Simulation summary

formula & theory & remark & result \\
\hline
MgSSe (81.25% Se)–InP heterointerface, strained to InP (110) & HSE06 + spin-orbit coupling & - & valence band lineup (first layer measured from the second layer) -1.46 eV; computed band gap E$_g$ of the first layer 3.60 eV; computed band gap E$_g$ of the second layer 1.38 eV \\
Al0.875Ga0.125As/In0.4375Al0.5625P on GaAs(001) & HSE06 + spin-orbit coupling & - & valence band lineup (first layer measured from the second layer) 0.336 eV; computed band gap E$_g$ of the first layer 1.965 eV; computed band gap E$_g$ of the second layer 2.177 eV \\
AlGaN (68.75% Al)–AlN heterointerface, strained to Al$_{0.75}$Ga$_{0.25}$N (0001) & HSE06 + spin-orbit coupling & this method failed a lab check: barrier for holes & valence band lineup (first layer measured from the second layer) 0.182 eV \\
KNbO$_3$–PbTi$_{0.25}$Ge$_{0.75}$O$_3$ heterointerface, strained to SrTiO$_3$ (001) & a dielectric-dependent hybrid + spin-orbit coupling & - & valence band lineup (first layer measured from the second layer) -1.019 eV; computed band gap E$_g$ of the first layer 2.983 eV; computed band gap E$_g$ of the second layer 2.620 eV \\
MgSTe (62.5% Te)–InAsSb (25% Sb) heterointerface, strained to InAs (110) & HSE06 + spin-orbit coupling & - & valence band lineup (first layer measured from the second layer) -1.341 eV; computed band gap E$_g$ of the first layer 2.767 eV; computed band gap E$_g$ of the second layer 0.085 eV \\